First-principles data

| crystal | space group | functional | result |
|---|---|---|---|
| Pb3MgS4 | Cmmm, orthorhombic | DFT-HSE06 | cell volume 389.6 Å³; number of formula units Z 2 |
| Ag9Ge2O8I | C2/m | DFT-r2SCAN | unit cell volume (Z = 2) 664.0 Å³ |
| Na5Pb2O6 | P-31m, trigonal | DFT-PBE | cell volume 213.1 Å³; number of atoms in the cell 13 |
| BeWH4CO4 | P6_3mc, hexagonal | r2SCAN+rVV10 | unit cell volume 238.7 Å³; number of formula units Z 2 |
| pyrochlore-type scandium pyrosilicate | - | DFT-r2SCAN | unit cell volume (88 atoms) 800.8 Å³; volume per atom 9.100 Å³ |
| NaCrSi2O6 | C2/c, monoclinic | PBE0 | volume of the unit cell (40 atoms) 421.2 Å³; volume per atom 10.53 Å³ |
| Ba3Sr3Cr5O15 | P1, triclinic | PBE+U | cell volume V (Z = 1) 381.7 Å³ |
| Cd5Se2Te3 | R3m, rhombohedral | HISS | unit cell volume (hexagonal axes) 964.8 Å³; number of atoms in the cell 30 |
| NiCo2Sn2 | Pmma, orthorhombic | DFT-PBEsol | volume of the unit cell (10 atoms) 145.5 Å³ |
| La2PtZn | P4/mmm, tetragonal | BLYP | conventional cell volume (4 atoms) 107.7 Å³ |
| BaTiS4 | C2/c, monoclinic | DFT-r2SCAN | conventional cell volume 671.7 Å³; number of atoms in the cell 24 |
| Be2GeO4 | Pnma, orthorhombic | DFT-r2SCAN | volume of the unit cell 261.8 Å³; number of formula units Z 4 |
| YCo2RhSi2 | Imma, orthorhombic | DFT-r2SCAN | volume of the unit cell (Z = 4) 338.2 Å³; volume per atom 14.09 Å³ |
| NiGaAlO4 | Imma, orthorhombic | DFT-r2SCAN | volume of the unit cell (28 atoms) 269.9 Å³ |
| monoclinic HfO2 | P21/c | DFT-PBEsol | unit cell volume (Z = 4) 135.5 Å³ |
| Sr2HfPbO6 | P4/m | SevenNet-l3i5 (machine-learned potential) | cell volume (Z = 1) 146.2 Å³; volume per atom 14.62 Å³ |